First-principles data

compound & symmetry & system & functional & remark & result \\
\hline
Ga$_7$CuBa$_2$ & P4mm & - & r2SCAN & - & shortest Cu–Ga bond length 2.55 Å; closest Ga–Ga contact distance 2.65 Å; shortest Ba–Ga bond length 3.37 Å \\
Pt$_4$TiZr$_2$Sb$_4$ & I-42m & - & r2SCAN & - & pressure derivative of the band gap 18.2 meV/GPa; calculated hydrostatic deformation potential of the gap (dE_g/dlnV) -2.30 eV; calculated dE_g^dir/d ln V -0.98 eV; inverse volume compressibility 127 GPa \\
GdCu & Pm-3m & (110) surface, 12.2 Å film & HSE06 & - & electron work function 3.1 eV \\
Rh$_3$FeTi$_8$ & P4/mmm & - & r2SCAN & metallic, and in good metals electrons carry most of the heat & bulk-to-shear modulus ratio 1.79; P-wave velocity V$_P$ 5.98 km/s; shear-wave speed c$_s$ 3.38 km/s; Debye-averaged speed of sound 3.76 km/s; Debye temperature (Θ$_D$) 455 K; minimum lattice thermal conductivity 1.2 W/mK \\
FeCuBaF$_6$ & P-1 & - & r2SCAN+U & - & E$_f$ -2.9 eV/atom \\
SnPb$_3$Se$_4$(110) & P4/mmm & 12.1 Å film & HISS & - & calculated energy gap 1.5 eV \\
Cu$_3$AsS$_{2.5}$Se$_{1.5}$ & I-42m & random alloy & r2SCAN & - & average volume per atom 19 Å³/atom \\
Pb3Sn3SeSTe4 & P1 & periodic 2/2 multilayer & HSE06 & - & E$_f$ -0.4 eV/atom \\
CaLa2InN & P4/mmm & - & r2SCAN+rVV10 & - & Ca 3d projected DOS at the Fermi level (states/eV per Ca atom) 0.15; La 5d projected DOS at the Fermi level (states/eV per La atom) 0.38; La 4f projected DOS at the Fermi level (states/eV per La atom) 0.027; In 5s projected DOS at the Fermi level (states/eV per In atom) 0.007; In 5p projected DOS at the Fermi level (states/eV per In atom) 0.42; N 2p projected DOS at the Fermi level (states/eV per N atom) 0.016 \\
SnZnF$_4$ & C2/c & - & r2SCAN shifted to the HSE06 gap & - & static refractive index n(0) 1.63; optical dielectric constant 2.65; n(589 nm) 1.66; zero-frequency electronic birefringence Δn(0) 0.047; Δn at 589 nm 0.044; reciprocal dispersive power 27 \\
Ca$_3$O$_6$S & Cmc2$_1$ & - & r2SCAN & - & E$_f$ -2.6 eV/atom \\
AlGaCu$_2$Te$_4$ & I-4 & Cu$_\text{Ga}$, in the growth that favours it most & r2SCAN+rVV10 with HSE06 band edges & further charges may be stable & E$_{form}$ (E$_F$ at midgap) 0.03 eV \\
4H-carborundum & P6$_3$mc & N$_\text{i}$-F$_\text{C}$ associate & r2SCAN & F_C–N_i(+2) can rearrange into a lower defect; F_C–N_i can rearrange into a lower defect; N_i can rearrange into a lower defect & complex binding energy ((F$_\text{C}$–N$_\text{i}$)$^{2+}$ from F$_\text{C}^{2+}$ + N$_\text{i}^{0}$, energy released on pairing) 3.06 eV \\
InBiS$_2$ & C2/m & electrons & HSE06 with spin–orbit coupling & - & maximum S²σ/τ at 300 K 10 ×10¹⁰ W/(m K² s); maximum S²σ/τ at 600 K 24 ×10¹⁰ W/(m K² s); maximum S²σ/τ at 900 K 32 ×10¹⁰ W/(m K² s) \\
RaNi3V2O8(OH)2 & R-3m & - & HSE06 & - & calculated energy gap 3.9 eV \\
SnIBr & P3m1 & - & r2SCAN+rVV10 & - & shortest Sn–Br bond length 3.01 Å; shortest Sn–I bond length 3.17 Å \\
TiW2Ga & P4/mmm & - & PET-OMat-S (machine-learned potential) & - & E$_f$ 0.0 eV/atom \\
YCoGa3Ge & I4mm & - & r2SCAN & - & unscreened Drude plasma energy 3.44 eV; lowest bare plasma energy over all polarisations 1.81 eV; energy of the lowest plasmon mode 15.16 eV; solar absorptance of an opaque sample 43 %; fraction of daylight transmitted by a 10-nm-thick film 19 %; width of the hyperbolic frequency range 0.00 eV \\
a-(HfO$_2$)$_{0.471}$(Ta$_2$O$_5$)$_{0.176}$(ZrO$_2$)$_{0.353}$ & - & - & r2SCAN+rVV10 & a learned potential made the glass & volumetric mass density 7.777 g/cm^3; E 137.552 GPa; average coordination number of the cations 6.318; avg. bond length 2.084 Å; formation energy -3.478 eV/atom \\
ZrSiSb & P4/nmm & - & r2SCAN & - & Wulff-shape surface energy Σγ_hkl A$_{hkl}$/ΣA_hkl 1.10 J/m^2; surface area fraction of the dominant form on the equilibrium crystal shape 31 %; degree of flatness of the equilibrium particle shape 1.286; elongation of the crystal's equilibrium form 1; Wulff shape sphericity Ψ 0.94; ΔE$_f$ (5 nm particle) -0.454 eV/atom \\
Ba$_2$Te$_3$O$_8$ & C2/c & - & r2SCAN+rVV10 & - & C$_{11}$ 44.8 GPa; C$_{12}$ 14.1 GPa; C$_{13}$ 7.1 GPa; C$_{22}$ 13.9 GPa; C$_{23}$ 8.8 GPa; C$_{33}$ 36.6 GPa \\
In$_3$SeF$_7$ & P3m1 & - & r2SCAN+rVV10 shifted to the HSE06 gap & - & ordinary refractive index at 589 nm 1.63; refractive index at 589 nm for light polarized along c 1.64 \\
Heusler SnFeCo$_2$ & - & - & LDA & - & average volume per atom 12 Å³/atom \\
Zn$_5$Au$_3$Mn & P6$_3$/mcm & - & r2SCAN & - & V$_{zz}$(Mn) -2.54 ×10²¹ V/m²; electric field gradient asymmetry η at the manganese nucleus 0.09; size of the Mn NMR quadrupolar coupling C$_Q$ 20.3 MHz; Mn NQR frequency ν$_{NQR}$ (highest line) 6.08 MHz \\